YFeF6 (space group C2/m)
functional: r2SCAN+U+rVV10
Bader volume averaged over Y sites: 12.6 Å^3
Bader volume averaged over Fe sites: 7.2 Å^3
Bader volume averaged over F sites: 14.1 Å^3